Calculated properties

R-3m RbNdS2(10-14) on Pm-3m PbTiO3(100)
functional: r2SCAN+rVV10
separation work: 0.82 J/m²
shortest interatomic distance across the interface: 2.41 angstrom
interface dipole: -0.40 eV